Simulation summary

Ba$_3$As$_4$ (space group #43) by r2SCAN+rVV10 → excess energy of the non-polar reference phase over the polar crystal 222 meV/atom